Task: estimate the PBE+U result for Rb2CoF5 (space group C2/m).
Answer: unit-cell volume (32 atoms) 554.2 Å³ and volume per atom 17.32 Å³

Task: estimate the r²SCAN result for Pd3Pt4In (space group C2/m).
Answer: unit-cell volume (16 atoms) 249.4 Å³

Q: What does r²SCAN give for TlPbInF6 (space group Imma)?
A: The unit-cell volume (36 atoms) is 661.7 Å³.

Q: What does PET-OMat-S (machine-learned potential) give for SnBi2Se2S (space group Imm2)?
A: The unit-cell volume is 325.6 Å³ and the number of formula units Z is 2.

Task: estimate the r2SCAN+rVV10 result for Hf3Zr2FeSb3 (space group P-62m).
Answer: unit-cell volume (Z = 2) 364.3 Å³ and volume per atom 20.24 Å³

Task: estimate the GGA-PBEsol result for HfMn2Zn3 (space group P4/mmm).
Answer: unit-cell volume 86.62 Å³, number of atoms in the cell 6 and volume per atom 14.44 Å³

Q: What does GGA-PBEsol give for Sc4RhPt2Zn (space group R-3m)?
A: The unit-cell volume (hexagonal axes) is 411.6 Å³, the number of formula units Z is 3 and the volume per atom is 17.15 Å³.

Q: What does r²SCAN give for Cs2SeOF4 (space group Cmcm)?
A: The unit-cell volume is 669.4 Å³ and the number of formula units Z is 4.

Task: estimate the r2SCAN+rVV10 result for C10H2F6 (space group P21/c).
Answer: unit-cell volume 757.4 Å³, number of atoms in the cell 72 and volume per atom 10.52 Å³

Task: estimate the GGA-PBE result for LiCN (space group Pnma).
Answer: unit-cell volume 219.6 Å³ and number of formula units Z 4

Q: What does r²SCAN give for Na2NbWO5N (space group Pc)?
A: The unit-cell volume is 235.8 Å³, the number of formula units Z is 2 and the volume per atom is 11.79 Å³.

Task: estimate the HISS+SOC result for L12 Pt3In.
Answer: unit-cell volume 63.44 Å³, number of formula units Z 1 and volume per atom 15.86 Å³

Q: What does r2SCAN+SOC give for Ti6MoCu (space group Pmmm)?
A: The unit-cell volume is 128.7 Å³ and the number of formula units Z is 1.

Q: What does r2SCAN+rVV10 give for Ca6N (space group R-3)?
A: The unit-cell volume (hexagonal axes) is 709.4 Å³ and the number of atoms in the cell is 21.

Q: What does r²SCAN give for CrNi15Cu4 (space group P4/mmm)?
A: The unit-cell volume (20 atoms) is 215.0 Å³.

Q: What does r²SCAN give for Rb2Pd3S4 (space group Fmmm)?
A: The unit-cell volume is 900.0 Å³ and the number of formula units Z is 4.